Computed values

InGa2Sb3 (Cc), at 600 K by r2SCAN+rVV10 => cubic anharmonic force as a percentage of the harmonic force at classical thermal displacements 25, percent of heat-carrying phonon scattering due to four-phonon processes 23, wave-like tunneling share of κL in percent 3
Ca2MgSb2 (Cmc21), at 300 K by r2SCAN+rVV10 => cubic anharmonic force as a percentage of the harmonic force at classical thermal displacements 18, percent of heat-carrying phonon scattering due to four-phonon processes 12, wave-like tunneling share of κL in percent 7
Cu4CrSe4 (I-42m), at 300 K by r²SCAN => cubic anharmonic force as a percentage of the harmonic force at classical thermal displacements 27, percent of heat-carrying phonon scattering due to four-phonon processes 13, wave-like tunneling share of κL in percent 4
ordered Sr0.5Ca0.5FeAsF (P4mm), at 600 K by r²SCAN => cubic anharmonic force as a percentage of the harmonic force at classical thermal displacements 29, percent of heat-carrying phonon scattering due to four-phonon processes 26, wave-like tunneling share of κL in percent 9
Ir2P2Sr (P3221), at 600 K by r²SCAN => cubic anharmonic force as a percentage of the harmonic force at classical thermal displacements 23, percent of heat-carrying phonon scattering due to four-phonon processes 6, wave-like tunneling share of κL in percent 5
B2CaS4 (Pbcn), at 300 K by r²SCAN => cubic anharmonic force as a percentage of the harmonic force at classical thermal displacements 16
chalcopyrite As2BeSi, at 600 K by r²SCAN => cubic anharmonic force as a percentage of the harmonic force at classical thermal displacements 21, percent of heat-carrying phonon scattering due to four-phonon processes 22, wave-like tunneling share of κL in percent 1
CaI4Sn (C2/m), at 300 K by r2SCAN+rVV10 => cubic anharmonic force as a percentage of the harmonic force at classical thermal displacements 28, percent of heat-carrying phonon scattering due to four-phonon processes 16, wave-like tunneling share of κL in percent 6
O7Se2Tb2 (P42/ncm), at 300 K by r²SCAN => cubic anharmonic force as a percentage of the harmonic force at classical thermal displacements 14, percent of heat-carrying phonon scattering due to four-phonon processes 5, wave-like tunneling share of κL in percent 13
CuF6Ga (R-3), at 300 K by r²SCAN => cubic anharmonic force as a percentage of the harmonic force at classical thermal displacements 19, percent of heat-carrying phonon scattering due to four-phonon processes 6, wave-like tunneling share of κL in percent 3
ZnAl2S4 (I-4), at 600 K by r²SCAN => cubic anharmonic force as a percentage of the harmonic force at classical thermal displacements 24, percent of heat-carrying phonon scattering due to four-phonon processes 13, wave-like tunneling share of κL in percent 2
Al2Te4Zn (I-4), at 300 K by r2SCAN+rVV10 => cubic anharmonic force as a percentage of the harmonic force at classical thermal displacements 18, percent of heat-carrying phonon scattering due to four-phonon processes 8, wave-like tunneling share of κL in percent 1